Computed values

With EAM (force field), we obtain for Ni4Au [#12] a conventional cell volume (10 atoms) of 121.6 Å³ and a volume per atom of 12.16 Å³.
Calculations on CdHfNbC [#10] with r2SCAN+SOC yield a conventional cell volume (Z = 2) of 132.2 Å³.
Calculations on Al4N2PSb [#8] with r2SCAN+rVV10 yield a conventional cell volume (Z = 2) of 260.2 Å³.
Calculations on rock-salt ZrN [Fm-3m] with PBE yield a conventional cell volume (8 atoms) of 96.95 Å³ and a volume per atom of 12.12 Å³.
With PBEsol, we obtain for Cs2LiAgTiTe4 [#3] a conventional cell volume of 314.6 Å³ and a number of formula units Z of 1.
Calculations on TiAu4Al [Cmmm] with EAM (force field) yield a conventional cell volume of 211.9 Å³ and a number of formula units Z of 2.
With r2SCAN, we obtain for Ag4HgI6 [Cc] a conventional cell volume (Z = 4) of 1630 Å³ and a volume per atom of 37.04 Å³.
With CAM-B3LYP+SOC, we obtain for BaCa3Te4 [P4/mmm] a conventional cell volume (8 atoms) of 290.3 Å³ and a volume per atom of 36.28 Å³.